{"compound": "monoclinic BiO8SbV2", "space_group": "#3", "system": "(100) biaxial strain, ε = +3%", "method": "BEEF-vdW", "cell volume per atom [A^3/atom]": 19.0}
{"compound": "monoclinic NaS3SbZn", "space_group": "#11", "method": "r²SCAN+rVV10", "cell volume per atom [A^3/atom]": 25.6}
{"compound": "orthorhombic AgAuPd2Sc2", "space_group": "#38", "method": "r²SCAN+SOC", "cell volume per atom [A^3/atom]": 17.5}
{"compound": "Mg2AsP7", "space_group": "P1", "method": "PBEsol0+SOC", "cell volume per atom [A^3/atom]": 19.6}